DFT results

1. Se4 Ti2 Zn1 (No. 227): r²SCAN unit-cell volume 1228 Å³, number of atoms in the cell 56